First-principles data

Task: estimate the SevenNet-l3i5 (machine-learned potential) result for Ge<sub>2</sub>NpRu<sub>2</sub> (space group I4/mmm, tetragonal).
Answer: enthalpy of formation -0.28 eV per atom

Q: What does DFT-PBEsol give for Cu<sub>11</sub>Ir (space group P-62m, hexagonal) (biaxially strained by -1.5% in the (11-20) plane)?
A: The V/N is 11.5 Å^3/atom.

Task: estimate the DFT-r2SCAN result for MoCuAl2 (space group Cmmm).
Answer: 4d-projected electron count per Mo site in the occupied bands 5.6, mean energy of the filled molybdenum 4d states measured from the Fermi level -2.43 eV, 3d-projected electron count per Cu site in the occupied bands 9.7, mean energy of the filled copper 3d states measured from the Fermi level -3.67 eV, 3p-projected electron count per Al site in the occupied bands 2.2 and mean energy of the filled aluminum 3p states measured from the Fermi level -4.02 eV

Q: What does r²SCAN+rVV10 give for trigonal Cs<sub>2</sub>PtC<sub>2</sub>(10-10) grown on monoclinic La<sub>2</sub>Si<sub>2</sub>O<sub>7</sub>(011)?
A: The W<sub>sep</sub> is 1.09 J m⁻², the minimum distance across the interface d<sub>min</sub> is 2.79 Å and the dipole potential step across the interface is -0.75 eV.

Q: What does DFT-PBEsol give for In2GeSTe2 (space group Fmm2)?
A: The D(E) averaged from about 0.4 eV below to about 0.4 eV above E<sub>F</sub> is 0.394 states/eV per atom.

Q: What does DFT-r2SCAN give for Zr3Zn2O (space group P4132)?
A: The Zr-4d N(E<sub>F</sub>) per eV per Zr atom is 1.10, the Zn-3d N(E<sub>F</sub>) per eV per Zn atom is 0.022 and the O-2p N(E<sub>F</sub>) per eV per O atom is 0.075.

Q: What does r²SCAN+rVV10 give for trigonal PtSe<sub>2</sub>(0001) grown on CaCu5-type ThIr<sub>5</sub>(10-10)?
A: The W<sub>sep</sub> is 2.25 J m⁻², the minimum distance across the interface d<sub>min</sub> is 2.43 Å and the Φ(PtSe<sub>2</sub>) − Φ(ThIr<sub>5</sub>) is 1.48 eV.

Task: estimate the r²SCAN+rVV10 result for F<sub>2</sub>Sn (space group P-3m1, trigonal).
Answer: monolayer E<sub>vac</sub> − E<sub>VBM</sub> 5.31 eV, electron affinity (EA) of a single layer 1.36 eV, monolayer thickness t (top to bottom atomic plane) 5.28 Å, layer strain upon isolation from the bulk -4.7 %, basal spacing of the crystal 4.45 Å and shortest interlayer contact 2.91 Å

Q: What does r²SCAN+rVV10 give for GeH<sub>4</sub> (space group P2<sub>1</sub>2<sub>1</sub>2<sub>1</sub>, orthorhombic)?
A: The energy above the convex hull is 104 meV/atom, the cohesive energy per atom is 2.58 eV per atom and the density ρ is 1.98 g/cm^3.

Q: What does DFT-r2SCAN give for CuSc<sub>3</sub>Te<sub>2</sub>Y<sub>3</sub> (space group P-62m, hexagonal)?
A: The electronic density of states at the Fermi level N(E<sub>F</sub>) is 1.07 per eV per atom.

Q: What does DFT-HSE06 give for CdI<sub>3</sub>Li (space group C2/m, monoclinic)?
A: The theoretical bandgap in the monolayer limit is 4.03 eV.

Q: What does DFT-r2SCAN give for BCa<sub>2</sub>Co<sub>2</sub>Si (space group Immm, orthorhombic) (biaxially strained by -2% in the (100) plane)?
A: The lowest zone-center optical phonon frequency (negative if imaginary) is 103.2 cm^-1.

Task: estimate the r²SCAN with spin–orbit coupling result for K<sub>2</sub>O<sub>6</sub>PbRh<sub>2</sub> (space group C2/m, monoclinic).
Answer: spin-splitting energy ΔE (VB) 0.00 meV, k-linear spin-splitting coefficient of the valence band 0.00 eV Å, conduction-band spin splitting 0.00 meV and conduction-band spin-splitting constant α 0.00 eV Å

Q: What does r²SCAN with HSE06 band edges give for the point defect O<sub>Sb</sub> in ordered AlSb<sub>0.125</sub>As<sub>0.875</sub> (space group F-43m, cubic) (under the most favorable growth conditions for the defect)?
A: The formation energy in the +1 charge state with the Fermi level at the valence band maximum is 1.34 eV and the formation energy in the -1 charge state with the Fermi level at the valence band maximum is 3.77 eV.

Q: What does HSE03 give for cinnabar HgTe (uniaxially strained by -2.4% along [0001])?
A: The theoretical minimum direct band gap is 1.196 eV and the median optical excitation energy is 3.218 eV.
In experiments on unstrained HgTe (F-43m), the band gap is 0.0 eV (300 K).

Task: estimate the SOGGA result for the (0001) facet of Al<sub>2</sub>Pt<sub>3</sub> (space group P6<sub>3</sub>/mmc, hexagonal) (19.4-Å-thick slab).
Answer: electron work function 4.86 eV

Task: estimate the r²SCAN+rVV10 result for a hole trapped by its own lattice distortion in AgIn<sub>2</sub>SbTe<sub>2</sub> (space group Cmc2<sub>1</sub>, orthorhombic) (remark: no self-trapped carrier was found).
Answer: trapping energy 0.00 eV

Task: estimate the r²SCAN with HSE06 band edges result for Sn on Ge's site in Ge5Si11 (space group Cm) (site 2a at 0.87 0 0.06, in the growth that favours it most).
Answer: E<sub>form</sub> (E<sub>F</sub> at midgap) 0.51 eV

Task: estimate the DFT-r2SCAN result for BaF<sub>4</sub>Mg (space group Cmc2<sub>1</sub>, orthorhombic) (remark: signs depend on the cell's orientation).
Answer: piezo coefficient d15 0.4 pC/N, piezo coefficient d24 21.9 pC/N, piezo coefficient d31 4.8 pC/N, piezo coefficient d32 -2.2 pC/N and piezo coefficient d33 -9.0 pC/N

Task: estimate the HSE06 with spin–orbit coupling result for InGeSe (space group R-3m).
Answer: intrinsic Seebeck coefficient at 600 K with DOS scattering -594 μV/K and intrinsic Seebeck coefficient at 900 K with DOS scattering -401 μV/K

Task: estimate the r²SCAN+rVV10 result for C11H13NO (space group P21).
Answer: enthalpy of formation -0.14 eV per atom

Task: estimate the r²SCAN+rVV10 result for Ca<sub>2</sub>P<sub>2</sub>Sr (space group P-3m1, trigonal) (temperature: 300 K).
Answer: phononic part of the thermal conductivity 4.6 W/mK, isotopically pure lattice thermal conductivity 4.6 W/mK, phonon thermal conductivity κ<sub>ph</sub> in grains of size 100 nm 3.0 W/mK, lattice thermal diffusivity (D<sub>lat</sub>) 3.4 mm²/s, C<sub>V</sub> 1.36 MJ/(m³ K) and anharmonic phonon line width in % of frequency (heat-capacity-weighted average) 1.8

Q: What does DFT-r2SCAN give for ordered PbZr<sub>0.5</sub>Ti<sub>0.5</sub>O<sub>3</sub> (space group P4mm, tetragonal)?
A: The density ρ is 7.82 g/cm^3, the ΔE vs. competing phases is 21 meV/atom and the cohesive energy per atom is 5.93 eV per atom.

Q: What does DFT-r2SCAN give for Na3Cr3SnSe8 (space group R-3m)?
A: The effective density of states at the valence band edge at 300 K is 9.8e+19 cm⁻³, the energy separation to the next valence band of the same spin is 0.00 eV and the energy offset to the valence-band maximum of the other spin channel is 0.10 eV.

Q: What does DFT-HSE06 give for rhombohedral KNbO<sub>3</sub>?
A: The conduction-band effective mass is 0.82 m_0.

Q: What does r²SCAN and r²SCAN+rVV10 give for Ga<sub>2</sub>Te<sub>5</sub> (space group Cc, monoclinic) (remark: signs depend on the cell's orientation)?
A: The linear electrooptic coefficient r33 (electronic only) is -9.80 pm/V, the linear electrooptic coefficient r13 (electronic only) is -2.51 pm/V, the linear electrooptic coefficient r51 (electronic only) is -3.90 pm/V, the linear electrooptic coefficient r11 (electronic only) is 0.15 pm/V, the linear electrooptic coefficient r31 (electronic only) is 0.04 pm/V and the linear electrooptic coefficient r42 (electronic only) is -0.03 pm/V.

Task: estimate the r²SCAN+rVV10 result for orthorhombic Pd<sub>7</sub>Se<sub>4</sub>(100) grown on monoclinic TiS<sub>3</sub>(101), fit 2 (remark: this method failed a lab check: work of separation).
Answer: W<sub>sep</sub> 0.998 J m⁻²

Task: estimate the r²SCAN+U result for Ca6Ni5O15 (space group P21).
Answer: V/N 11.4 Å^3/atom

Q: What does DFT-r2SCAN give for AuZn<sub>2</sub> (space group Cmcm, orthorhombic)?
A: The C44 is 34.1 GPa, the C55 is 51.1 GPa and the C66 is 35.8 GPa.

Q: What does DFT-r2SCAN give for tetragonal AgGaS<sub>2</sub> (+3% (110) biaxial strain, out-of-plane dimension fixed)?
A: The lowest zone-center optical phonon frequency (negative if imaginary) is 37.39 cm^-1.

Task: estimate the DFT-r2SCAN result for the (21-30) facet of wurtzite CuH (CuH termination above CuH, from the bulk band edges).
Answer: surface ionization potential 4.58 eV

Task: estimate the r²SCAN+rVV10 result for Ba<sub>2</sub>GaNi<sub>2</sub> (space group R-3m, rhombohedral).
Answer: enthalpy of formation -0.24 eV per atom